At the r2SCAN shifted to the HSE06 gap + SOC level, Li2AgBi3Se6 [C2/m] shows a calculated onset energy in excess of the band gap Eg of 0.38 eV, a photon energy at which the direct absorption coefficient reaches 10 μm⁻¹ of 1.51 eV, a direct absorption coefficient at 589 nm of 36 per μm and an ideal PCE at 0.5 μm absorber thickness (direct transitions only) of 14.7 %.